- HfTaMn<sub>2</sub> in P4/mmm, No. 123: r2SCAN calculated bandgap 0.0 eV
- BiZnF<sub>6</sub> in P-31c, No. 163: r2SCAN main component V<sub>zz</sub> of the EFG tensor at Bi -4.97 ×10²¹ V/m², Bi quadrupolar asymmetry parameter η<sub>Q</sub> 0.00, Bi quadrupolar coupling constant C<sub>Q</sub> (absolute value) 50.7 MHz, highest NQR transition frequency for Bi 8.45 MHz, main component V<sub>zz</sub> of the EFG tensor at Zn -1.69 ×10²¹ V/m², Zn quadrupolar asymmetry parameter η<sub>Q</sub> 0.00